TbY4N5 [No. 139] was studied in DFT (r2SCAN), where its electron effective mass mn* (density of states) equals 0.59 m₀, its Nc at 300 K equals 1.1e+19 per cm³, its energy distance from the lowest conduction band to the next equals 0.24 eV, its effective mass (holes) equals 0.51 m₀, its density-of-states mass md* for holes equals 1.2 m₀ and its effective density of states in the valence band at 300 K equals 3.2e+19 per cm³.
Within r2SCAN+U, MnVO4·H2O [No. 15] is found to have an electron effective mass mn* (density of states) of 2.1 m₀, a Nc at 300 K of 7.8e+19 per cm³, a splitting between the lowest CB and the next like-spin CB of 0.80 eV, an effective mass (holes) of 5.0 m₀, a density-of-states mass md* for holes of 5.2 m₀ and an effective density of states in the valence band at 300 K of 3e+20 per cm³.